Calculated properties

Q: What does rVV10 give for monoclinic ordered PtTe0.5S0.5Se in C2/m (remark: doubtful: the cell and its end members may not have kept one structure)?
A: The formation energy referenced to the P2/m phases of PtSSe and PtTeSe is 25.39 meV per atom.